Computed values

At the r2SCAN+rVV10 level, Ca4Bi2N (calcium bismuth nitride) [I4/mmm] shows an interband part of Im ε(ω) at a photon energy of 0.5 eV of 11, an interband part of Im ε(ω) at a photon energy of 0.75 eV of 10, an interband part of Im ε(ω) at a photon energy of 1 eV of 12, an interband part of Im ε(ω) at a photon energy of 1.25 eV of 7.0, an interband part of Im ε(ω) at a photon energy of 1.5 eV of 4.0 and an interband part of Im ε(ω) at a photon energy of 2 eV of 0.17. According to r2SCAN, SrCaGa2Si2 (strontium calcium gallium silicide) [P63/mmc] has an interband part of Im ε(ω) at a photon energy of 3 eV of 13 and an interband part of Im ε(ω) at a photon energy of 5 eV of 7.4.